First-principles data

1. La3Pd2O7 (I4/mmm, no. 139): PBEsol+DMFT electronic heat capacity coefficient γ 10.42 mJ/(mol K²)
2. NiAu2 (Cmmm, no. 65), Amm2 order: PBEsol+DMFT electronic heat capacity coefficient γ 11.283 mJ/(mol K²)
3. AuNi4In (P-6m2, no. 187): PBEsol+DMFT electronic heat capacity coefficient γ 15.780 mJ/(mol K²)
4. RuCrIr6 (P4/mmm, no. 123): PBEsol+DMFT (remark: not the ground state) electronic heat capacity coefficient γ 26.664 mJ/(mol K²)
5. Co2C (Pnnm), (110) surface, 6.1 Å film: PBEsol+DMFT electronic heat capacity coefficient γ 23.745 mJ/(mol K²)
6. Mo (Im-3m): PBEsol+DMFT electronic heat capacity coefficient γ 1.521 mJ/(mol K²); vs experiment: Sommerfeld coefficient = 1.83 mJ/(mol K²) (natural isotopic composition)
7. WMo2O8 (P-3m1), +2% biaxial strain in the (001) plane: PBEsol+DMFT electronic heat capacity coefficient γ 11.02 mJ/(mol K²)
8. ZrRhIn (Amm2, no. 38): PBEsol+DMFT electronic heat capacity coefficient γ 6.084 mJ/(mol K²)